We ran r²SCAN on Na₃(SeO₃)F in R3m and found that its cell volume V (hexagonal axes) is 316.3 Å³ and its number of atoms in the cell is 24. When Mg₂Zn₂S₃Te in P3m1 is calculated with PBEsol, the cell volume V is 184.1 Å³ and the number of atoms in the cell is 8. We ran AM05 on SnGe in F-43m and found that its cell volume V is 231.5 Å³, its number of formula units Z is 4 and its volume per atom is 28.94 Å³. When AlPd3 in Pm-3m is calculated with TM, the cell volume V is 57.42 Å³, the number of atoms in the cell is 4 and the volume per atom is 14.35 Å³. We ran HSE06 on BaOsRhP2 in I-4m2 and found that its cell volume V (Z = 2) is 198.1 Å³. We ran SevenNet-l3i5 (machine-learned potential) on Y4AlN5 in R-3m and found that its cell volume V (hexagonal axes) is 407.6 Å³, its number of atoms in the cell is 30 and its volume per atom is 13.59 Å³. When AgPb in Pm3̄m is calculated with rSCAN, the cell volume V is 47.53 Å³, the number of formula units Z is 1 and the volume per atom is 23.77 Å³. We ran HSE06+D3(BJ) on La₂YF₃Br₆ in C2/m and found that its cell volume V is 698.1 Å³ and its number of formula units Z is 2. When PdNiAgIn2 in P3m1 is calculated with r²SCAN, the cell volume V (Z = 1) is 90.38 Å³. We ran r2SCAN+rVV10 on Pd₂NiSn₄ in R3̄m and found that its cell volume V (hexagonal axes, Z = 3) is 419.1 Å³. We ran r²SCAN on CsRbNb₂Cl₆ in Fm3̄m and found that its cell volume V is 1086 Å³ and its number of atoms in the cell is 40. We ran r²SCAN on Mg₂Ir₂P in P4/mbm and found that its cell volume V is 160.0 Å³ and its number of formula units Z is 2. When Sr₂GaTaO₆ in I4/m is calculated with HSE06, the cell volume V (20 atoms) is 244.8 Å³. When SrV₂O₄Se₂ in P4mm is calculated with r²SCAN, the cell volume V is 137.8 Å³, the number of atoms in the cell is 9 and the volume per atom is 15.31 Å³. When Pt2Mo-type VNi₂ is calculated with PET-MAD-S 1.6 (machine-learned potential), the cell volume V (6 atoms) is 66.52 Å³. When MgPb₄Se₅ in C2/m is calculated with r²SCAN, the cell volume V is 555.2 Å³, the number of atoms in the cell is 20 and the volume per atom is 27.76 Å³. We ran rSCAN on Cu₂InGaO₄ in P3̄m1 and found that its cell volume V is 98.43 Å³ and its number of atoms in the cell is 8. We ran PET-MAD-S 1.6 (machine-learned potential) on CuHfN₂ in I4₁/amd and found that its cell volume V (16 atoms) is 180.0 Å³. When NaHgBi in Pnma is calculated with r2SCAN+rVV10, the cell volume V (12 atoms) is 343.3 Å³ and the volume per atom is 28.61 Å³. When YSc₂Au in Cmcm is calculated with r²SCAN, the cell volume V (Z = 4) is 394.6 Å³ and the volume per atom is 24.66 Å³. When HfSi₃C₄ in Amm2 is calculated with PBEsol, the cell volume V is 186.7 Å³, the number of atoms in the cell is 16 and the volume per atom is 11.67 Å³. When LaCu in Pnma is calculated with r²SCAN, the cell volume V (Z = 4) is 197.4 Å³ and the volume per atom is 24.67 Å³. We ran AM05 on HgZn₂SSe₂ in I4̄m2 and found that its cell volume V is 286.8 Å³ and its number of formula units Z is 2. We ran r²SCAN on RbLiMg₃O₄ in Cm and found that its cell volume V is 227.9 Å³ and its number of atoms in the cell is 18. We ran PET-OMat-S (machine-learned potential) on LaAgNiZn in R3m and found that its cell volume V (hexagonal axes, Z = 3) is 247.6 Å³. We ran PBE on L10-ordered MnGa and found that its cell volume V (Z = 1) is 26.92 Å³ and its volume per atom is 13.46 Å³. We ran r²SCAN on TaMoCN in P3m1 and found that its cell volume V is 42.74 Å³, its number of formula units Z is 1 and its volume per atom is 10.69 Å³. When GeBiSbTe₄ in I4̄m2 is calculated with PBEsol, the cell volume V is 440.6 Å³ and the number of atoms in the cell is 14. When Pt₄SeS₃ in P4̄m2 is calculated with r²SCAN, the cell volume V is 155.0 Å³, the number of formula units Z is 1 and the volume per atom is 19.38 Å³. When CsVS2 in I4122 is calculated with r2SCAN+rVV10, the cell volume V is 1029 Å³, the number of atoms in the cell is 32 and the volume per atom is 32.17 Å³. When RbGeBrF₃ in P1 is calculated with r²SCAN, the cell volume V is 255.7 Å³ and the number of formula units Z is 2. When CsLiS in P4/nmm is calculated with AM05, the cell volume V is 156.7 Å³ and the number of atoms in the cell is 6.